crystal  symmetry  experiment  theory  result
Y2Mn3Te3O18  P321  -  r2SCAN+rVV10  density 5.24 g/cm³; energy above competing phases 14 meV/atom; cohesive energy 5.00 eV/atom
Cu2CdGeTe2S2  Fmm2, orthorhombic  -  r2SCAN+rVV10  density 5.56 g/cm³; energy above competing phases 62 meV/atom; cohesive energy 3.41 eV/atom
Cr3Ti5O16  Cm, monoclinic  -  r2SCAN+U  density 4.45 g/cm³; energy above competing phases 45 meV/atom
FeIn2AlO6  Pmmn, orthorhombic  -  r2SCAN+U  density 5.98 g/cm³; energy above competing phases 24 meV/atom
BiNi2AlO6  Imma, orthorhombic  -  r2SCAN+U+rVV10  density 6.47 g/cm³; energy above competing phases 104 meV/atom
LiNi2Al  Fm-3m  -  r2SCAN+rVV10  density 5.68 g/cm³; energy above competing phases 33 meV/atom; cohesive energy 4.15 eV/atom; states at Fermi level 0.34 per eV per atom
Cu2MgSnSe4  I-4  Cu2MgSnSe4 (tetragonal, I-42m): density 5.197 g/cm³ (X-ray density)  DFT (r2SCAN)  density 5.07 g/cm³; energy above competing phases 21 meV/atom; cohesive energy 3.47 eV/atom
SrZrTiTaN4  R3m  -  DFT (r2SCAN)  density 7.99 g/cm³; energy above competing phases 135 meV/atom; cohesive energy 6.43 eV/atom; states at Fermi level 0.31 per eV per atom